Crystal	Symmetry	Method	Result
CaAl2HfO6	Imm2	PET-OMat-S (machine-learned potential)	cell volume V 203.8 Å³; number of atoms in the cell 20; volume per atom 10.19 Å³
B4 ZnO	-	vdW-DF-cx	unit-cell volume 48.27 Å³; number of formula units Z 2
Ba2CuIn	Fm-3m	SCAN+rVV10	conventional cell volume 547.3 Å³; number of formula units Z 4
Ti2Se	No. 129	HSE12s+SOC	cell volume (Z = 2) 112.6 Å³
HfRhNiSn	F-43m	DFT-LDA	unit cell volume 247.9 Å³; number of formula units Z 4; volume per atom 15.49 Å³
Al2CO	No. 115	r2SCAN meta-GGA	volume of the unit cell 44.26 Å³; number of formula units Z 1
Ge2As2Te5	No. 164	r²SCAN+rVV10	cell volume V 245.7 Å³; number of formula units Z 1; volume per atom 27.30 Å³
Sn2SeS	Pmc21	DFT (PBEsol)	volume of the unit cell 196.2 Å³; number of atoms in the cell 8
CsLiZnTe2	No. 119	r²SCAN+rVV10	unit cell volume (Z = 2) 307.1 Å³
Fe2CoGa	P-43m	DFT (PBE)	cell volume V (16 atoms) 188.5 Å³; volume per atom 11.78 Å³
NaAgSb2O6	No. 146	r²SCAN+rVV10	unit cell volume (hexagonal axes) 394.8 Å³; number of formula units Z 3
zinc-blende GaN	F-43m	GFN1-xTB (tight binding)	volume of the unit cell (Z = 4) 103.3 Å³
Ti8CN	Fm-3m	PET-MAD-S 1.6 (machine-learned potential)	cell volume V 589.0 Å³; number of formula units Z 4
FrAgSnCl2F4	C2	DFT (PBEsol)	conventional cell volume 455.9 Å³; number of formula units Z 2; volume per atom 25.33 Å³
trirutile CrTa2O6	No. 136	r2SCAN meta-GGA	unit cell volume 200.7 Å³; number of atoms in the cell 18; volume per atom 11.15 Å³
SnGeO4	No. 88	MACE-MPA-0 (machine-learned potential)	cell volume (24 atoms) 257.3 Å³; volume per atom 10.72 Å³
HfZrMoIr	No. 216	r2SCAN meta-GGA	volume of the conventional unit cell 282.6 Å³; number of atoms in the cell 16
Ba2ScO3F	No. 129	PET-OMat-S (machine-learned potential)	unit cell volume (Z = 2) 243.2 Å³
MgHg4Se5	No. 82	MACE-MPA-0 (machine-learned potential)	unit cell volume 605.0 Å³; number of formula units Z 2
BaCaRu2O6	No. 121	MACE-MPA-0 (machine-learned potential)	unit-cell volume (20 atoms) 253.4 Å³
C6H3CsN2O6	No. 2	r²SCAN+rVV10	conventional cell volume (Z = 2) 412.2 Å³
Ce3VO6	No. 14	r²SCAN+U	unit cell volume (20 atoms) 282.0 Å³; volume per atom 14.10 Å³
Co3Si	No. 47	r2SCAN meta-GGA	cell volume (48 atoms) 511.2 Å³
defect chalcopyrite ZnGa2Te4	No. 82	r2SCAN meta-GGA	unit cell volume (Z = 2) 431.1 Å³